formula	space group	system	theory	remark	best power factor with holes, as a mean over directions, by a model fitted to full matrix elements [μW/(cm K²)]
ZnBe3Se4	I-42m	carriers: holes	a model fitted to full electron-phonon transport (PBEsol, on bands fitted to HSE06's, with spin-orbit coupling)	-	12
zirconium triselenide	P2_1/m	-	a model fitted to full electron-phonon transport (PBEsol, on bands fitted to HSE06's, with spin-orbit coupling)	-	8.1
SbSe2	C2/m	-	a model fitted to full electron-phonon transport (PBEsol, on bands fitted to HSE06's, with spin-orbit coupling)	not converged	11
wurtzite beryllium monoxide	-	-	a model fitted to full electron-phonon transport (PBEsol, on bands fitted to HSE06's, with spin-orbit coupling)	-	38